First-principles data

At the r2SCAN level, GaAlB$_2$As$_3$P in Pm shows a formation energy per atom of -0.16 eV per atom.
At the OFR2 level, ZrV$_2$C$_2$ in R$\bar{3}$m shows a formation energy per atom of -0.65 eV per atom.